Calculated properties

When Al2ZnO4 spinel in Fd-3m is calculated with DFT (PBE), the unit-cell volume (56 atoms) is 546.8 Å³ and the volume per atom is 9.764 Å³. We ran DFT (PBEsol) on trigonal HgAs₂O₆ in P3̄1m and found that its volume of the unit cell (9 atoms) is 104.5 Å³.